Simulation summary

DFT-HSE06 run on amorphous HfO2, P on Hf's site, mean over sites (remark: this method missed its lab check; a learned potential made the glass) finished: ε_vert(0→+1) − E_VBM = 1.02 eV, E_C − E_t, vertical transition 0 → +1 = 4.64 eV, ε_vert(0→-1) − E_VBM = 4.51 eV, E_C − E_t, vertical transition 0 → -1 = 1.14 eV, ε_vert(-1→0) − E_VBM = 0.96 eV, E_C − E_t, vertical transition -1 → 0 = 4.69 eV
DFT-PBEsol run on Bi2InO4F [C2/m, monoclinic] finished: softest optical mode frequency at q = 0 (negative if unstable) = 56.17 1/cm, average electronic part of the relative permittivity = 6.043, polarization-averaged long-wavelength refractive index = 2.458
DFT-r2SCAN run on V4Pt2C3 [P-3m1, trigonal], (0001) facet finished: surface formation energy = 1.30 J/m2
r²SCAN with HSE06 band edges run on Na₂Ba₂UO₂S₄ [P-1, No. 2], substitutional Ho impurity at the Na site (remark: further charges may be stable; 4f levels left out) finished: trap level E_t − E_v (2+/+) = 1.09 eV, trap depth E_c − E_t (2+/+) = 1.47 eV